Computed values

KRh(SO4)2 (No. 12); r2SCAN meta-GGA; conventional cell volume 323.3 Å³; number of formula units Z 2; volume per atom 13.47 Å³
Pb3CSe (P3m1); rev-vdW-DF2; volume of the conventional unit cell (Z = 1) 127.0 Å³